Crystal, Symmetry, System, Functional, Result
Hf2Ti3Rh, R-3m, "neutral Vac_Hf, vs. pure elements, 24 atoms/cell", PBEsol, defect formation energy 4.05 eV
AgZn3InS5, P1, -, r2SCAN+SOC, "thermopower S (undoped, T = 900 K) -797 uV/K"